Simulation summary

## Y2Ir2Al in C2/c
DFT (r2SCAN) results
ε2^inter(3 eV): 14
ε2^inter(5 eV): 7.1

## MgAgGa2 in I4/mmm
DFT (r2SCAN) results
ε2^inter(3 eV): 7.4
ε2^inter(5 eV): 2.4

## Zr4PdAl in I422
DFT (r2SCAN) results
ε2^inter(0.5 eV): 128
ε2^inter(0.75 eV): 74
ε2^inter(1 eV): 48
ε2^inter(1.25 eV): 40
ε2^inter(1.5 eV): 31
ε2^inter(2 eV): 18

## Ir7Sn4B3 in P63/m
DFT (r2SCAN) results
ε2^inter(0.5 eV): 57
ε2^inter(0.75 eV): 48
ε2^inter(1 eV): 33
ε2^inter(1.25 eV): 28
ε2^inter(1.5 eV): 22
ε2^inter(2 eV): 14

## Ag5Zn2Al5 in C2/m
DFT (r2SCAN) results
ε2^inter(0.5 eV): 149
ε2^inter(0.75 eV): 108
ε2^inter(1 eV): 69
ε2^inter(1.25 eV): 55
ε2^inter(1.5 eV): 40
ε2^inter(2 eV): 25

## Hf4Mn in I4/m
DFT (r2SCAN) results
ε2^inter(3 eV): 20
ε2^inter(5 eV): 8.9

## MgPdPtZn in I-4m2
DFT (r2SCAN) results
ε2^inter(3 eV): 8.8
ε2^inter(5 eV): 5.4

## BaAg2Au2 in I4/mmm
DFT (r2SCAN) results
ε2^inter(0.5 eV): 49
ε2^inter(0.75 eV): 58
ε2^inter(1 eV): 34
ε2^inter(1.25 eV): 16
ε2^inter(1.5 eV): 9.0
ε2^inter(2 eV): 7.1

## Cu2Se in C2/m
r2SCAN+rVV10 results
ε2^inter(3 eV): 8.6
ε2^inter(5 eV): 8.2

## Mg2Ni2Ge in Immm
DFT (r2SCAN) results
ε2^inter(3 eV): 10
ε2^inter(5 eV): 6.2

## La2NiIr3 in R-3m
DFT (r2SCAN) results
ε2^inter(0.5 eV): 71
ε2^inter(0.75 eV): 55
ε2^inter(1 eV): 47
ε2^inter(1.25 eV): 49
ε2^inter(1.5 eV): 49
ε2^inter(2 eV): 21

## MgPd3Ga2 in P4/mmm
DFT (r2SCAN) results
ε2^inter(0.5 eV): 48
ε2^inter(0.75 eV): 36
ε2^inter(1 eV): 26
ε2^inter(1.25 eV): 11
ε2^inter(1.5 eV): 6.2
ε2^inter(2 eV): 4.4

## NbVCoPt in Pmmm
DFT (r2SCAN) results
ε2^inter(3 eV): 23
ε2^inter(5 eV): 9.5

## Y2Cu2Ga3 in C2/m
DFT (r2SCAN) results
ε2^inter(3 eV): 13
ε2^inter(5 eV): 8.4

## Hf4NbC5 in R-3m
DFT (r2SCAN) results
ε2^inter(0.5 eV): 38
ε2^inter(0.75 eV): 26
ε2^inter(1 eV): 16
ε2^inter(1.25 eV): 13
ε2^inter(1.5 eV): 12
ε2^inter(2 eV): 14

## Ta5Mo4Co in P4/mmm
DFT (r2SCAN) results
ε2^inter(0.5 eV): 117
ε2^inter(0.75 eV): 50
ε2^inter(1 eV): 46
ε2^inter(1.25 eV): 32
ε2^inter(1.5 eV): 24
ε2^inter(2 eV): 20